DFT results

r²SCAN predicts that amorphous N50W36Si14 (remark: a learned potential made the glass; this method failed its lab check) has a thermal conductivity k at 300 K of 1.35 W/(m K), a ke (T = 300 K) of 0.916 W/(m K) and a lattice thermal conductivity at 300 K of 0.44 W/(m K).
r²SCAN predicts that Mo₅₈N₃₃Ti₉ glass (remark: a learned potential made the glass; some cells are partly ordered; this method failed its lab check) has a thermal conductivity k at 300 K of 4.60 W/(m K), a ke (T = 300 K) of 3.91 W/(m K) and a lattice thermal conductivity at 300 K of 0.69 W/(m K).